Simulation summary

With PBEsol, we obtain for the point defect Cl_O (site 1 of 2) in paramontroseite vanadium dioxide (substituted fraction x = 1/16) a substitution energy of 2.64 eV. Calculations on the point defect Cu_Ta in wolframite indium tantalate (substituted fraction x = 1/4) with PET-OMat-S (machine-learned potential) yield a substitution energy of 11.90 eV. With BLYP, we obtain for Zn substituting for Mn in hexagonal MnCoGe in P63/mmc (1 in 12) (remark: doubtful: it includes the strain energy of another functional's geometry) a substitution energy of 0.74 eV. With HSE06, we obtain for the point defect As_Si in orthorhombic Ba₃Ge₂Si₂ in Immm (substituted fraction x = 1/10) (remark: doubtful: it includes the strain energy of another functional's geometry) a substitution energy of -0.66 eV. Calculations on W substituting for V in Ta5VCN5 in P3m1 (1 in 4) with r2SCAN yield a substitution energy of 1.19 eV. Calculations on the point defect In_Al (11-fold site) in trigonal Ba₇Al₁₃ in P-3m1 (substituted fraction x = 1/26) with optPBE-vdW (remark: doubtful: it includes the strain energy of another functional's geometry) yield a substitution energy of -0.07 eV. Calculations on the point defect Pd_Pt in orthorhombic VRuFePt in Pmmm (substituted fraction x = 1/8) with PBEsol (remark: doubtful) yield a substitution energy of 0.73 eV. With r2SCAN, we obtain for the point defect Cu_Fe in cubic ScFe₄Ga in F-43m (substituted fraction x = 1/16) a substitution energy of -0.08 eV. Calculations on the point defect Ti_V in monoclinic K₂H₂VOF₅ in C2/c (substituted fraction x = 1/4) with r2SCAN yield a substitution energy of -1.37 eV. Calculations on the point defect Hg_Au (7-fold site) in triclinic Au₂SnBi₂ in P-1 (substituted fraction x = 1/12) with SOGGA (remark: doubtful: it includes the strain energy of another functional's geometry) yield a substitution energy of 0.20 eV. With r2SCAN, we obtain for the point defect Zr_Mo (site 1 of 2) in trigonal MoN (molybdenum mononitride) in P31c (substituted fraction x = 1/16) a substitution energy of -1.87 eV. With HSE06, we obtain for Ge substituting for Mg in MgO in Fm-3m (1 in 27) (remark: doubtful: it includes the strain energy of another functional's geometry) a substitution energy of 5.92 eV. With PBEsol, we obtain for the point defect Os_Ru in rhombohedral PdRuF₆ in R-3 (substituted fraction x = 1/4) (remark: doubtful: the cells may be in different spin or electronic states, so their differences needn't come from the stated change) a substitution energy of 0.50 eV. With r2SCAN, we obtain for the point defect La_Ta in MAX-phase Ta₂GaC (substituted fraction x = 1/16) (remark: doubtful) a substitution energy of 2.50 eV. With PET-OMat-S (machine-learned potential), we obtain for the point defect Mn_Co in monoclinic ScCoTiSi₂ in C2/m (substituted fraction x = 1/6) a substitution energy of 0.62 eV. Calculations on Sr substituting for Sc in thortveitite (Sc2Si2O7) in C2/m (1 in 6) with PBEsol yield a substitution energy of 3.76 eV.